1. Ag₂Mn₂Fe(PO₄)₃ in C2: HSE largest magnitude of the magnetisation integrated over one Mn-centred atomic sphere 4.33 μB, largest magnitude of the magnetisation integrated over one Fe-centred atomic sphere 4.05 μB
2. Rb3LiCo2Br8 in P-3m1: HSE largest magnitude of the magnetisation integrated over one Co-centred atomic sphere 2.59 μB
3. Sr₂NiTaO₆ in I4/m: HSE largest magnitude of the magnetisation integrated over one Ni-centred atomic sphere 0.90 μB
4. Rb3OsO5 in Cmcm: HSE largest magnitude of the magnetisation integrated over one Os-centred atomic sphere 0.36 μB, largest magnitude of the magnetisation integrated over one O-centred atomic sphere 0.12 μB